Q: What does r2SCAN+U+rVV10 give for Na3MnF6 (P21/c) (remark: the magnetic order is undecided)?
A: The magnetic moment per atom is 0.40 Bohr magnetons per atom.

Task: estimate the HSE06@PBE result for hexagonal lanthana (uniaxial strain ∥ [11-20]: -1%).
Answer: computed smallest direct gap 5.830 eV
Experimentally, La2O3 (C-form, Ia-3) has an optical gap of 5.6 eV (film, onset of strong absorption, UV absorption edge).

Q: What does PET-OMat-S (machine-learned potential) give for hafnium zirconium nitride (HfZr2N3) (No. 164)?
A: The lowest optical phonon frequency at Γ (imaginary shown as negative) is 111.3 cm-1.

Q: What does r2SCAN give for Sc2CuSi2 (C2/m)?
A: The E_f is -0.74 eV atom⁻¹.

Task: estimate the HSE06 result for Cs5SbI2 (P4/mmm).
Answer: computed min. direct gap 0.47 eV

Q: What does r2SCAN give for lutetium gallium zirconium fluoride (Lu3GaZr2F20) (No. 1) (remark: without LO-TO splitting)?
A: The highest phonon wavenumber at q = 0 (without LO–TO splitting) is 650 cm-1.

Task: estimate the PET-MAD-S 1.6 (machine-learned potential) result for cubic cadmium telluride (-1% isotropic strain within the (001) plane).
Answer: lowest optical phonon frequency at Γ (imaginary shown as negative) 134.3 cm-1

Task: estimate the PBEsol result for Li2IrGa intermetallic (No. 216).
Answer: density of electronic states g(E) within roughly 0.2 eV on either side of the Fermi level 0.284 states/eV per atom, ⟨vF⟩ 8.434 10⁵ m/s, Hill shear modulus 43.91 GPa, polycrystalline Young's modulus (Hill) 115.8 GPa, second-order elastic constant C11 132.5 GPa and second-order elastic constant C12 92.96 GPa

Task: estimate the r2SCAN result for LiSn intermetallic (No. 221).
Answer: volumetric mass density 5.20 g/cm3, E_compound − E_competing phases 27 meV atom⁻¹, cohesion energy 2.72 eV atom⁻¹ and total density of states (TDOS) at EF 0.30 per eV per atom

Task: estimate the GFN1-xTB (tight binding) result for Ge3Si7 (Imm2) (+3% biaxial strain in the (001) plane, other dimensions held).
Answer: orientationally averaged effective hole mass (harmonic average) 0.230 m0, ΔE vs. the undeformed cell 20.20 meV atom⁻¹ and average of the two in-plane principal stresses (tension taken as positive) 4.293 GPa

Task: estimate the r2SCAN result for TbInTa2O8 (P2).
Answer: E_compound − E_competing phases 24 meV atom⁻¹

Task: estimate the CHGNet 0.3.0 (machine-learned potential) result for alpha-germanium telluride (No. 160) (+2% isotropic strain within the (11-20) plane) (remark: doubtful).
Answer: lowest optical phonon frequency at Γ (imaginary shown as negative) 49.77 cm-1

Q: What does PET-OMAD-S (machine-learned potential) give for thallium bismuth sulfide (TlBiS2) (No. 166)?
A: The second-order elastic constant C44 is 28.97 GPa, the isotropic Poisson ratio (VRH) is 0.284, the polycrystalline longitudinal sound velocity is 3.076 km/s, the aggregate shear-wave velocity VS is 1.691 km/s and the Debye temperature from elastic constants is 189.3 K.

Q: What does PBE0 give for calcite-type ScBO3 (R-3c) (on the lattice of InBO3)?
A: The computed smallest direct gap is 6.853 eV.

Task: estimate the r2SCAN result for Zr2Mn3Be (R-3m).
Answer: magnetic moment per atom 0.00 Bohr magnetons per atom

Q: What does r2SCAN give for palladium hydride (PdH) (No. 156)?
A: The spin polarization of the current (negative for minority spin) is 0.0 %.